Calculated properties

We ran PET-OMat-S (machine-learned potential) on Au3Ge (No. 44) and found that its volume of the unit cell is 149.3 Å³, its number of formula units Z is 2 and its volume per atom is 18.66 Å³. We ran MACE-MPA-0 (machine-learned potential) on rocksalt NaBr (No. 225) and found that its unit cell volume (Z = 4) is 220.7 Å³. When Ti2ScNaO6 (No. 146) is calculated with PBE0, the volume of the unit cell (hexagonal axes) is 331.5 Å³ and the number of formula units Z is 3. We ran r²SCAN on SrCaSb (No. 139) and found that its unit cell volume is 416.8 Å³, its number of formula units Z is 4 and its volume per atom is 34.74 Å³. When Cu3Au-type PbPd3 is calculated with PBEsol, the volume of the unit cell (Z = 1) is 65.80 Å³. When Nb2F (No. 69) is calculated with PBEsol, the unit cell volume (12 atoms) is 186.4 Å³. When chalcopyrite GaAgSe2 is calculated with PBE+D3, the volume of the unit cell is 398.8 Å³ and the number of atoms in the cell is 16. We ran rVV10 on perovskite TaKO3 and found that its unit cell volume (Z = 1) is 65.16 Å³.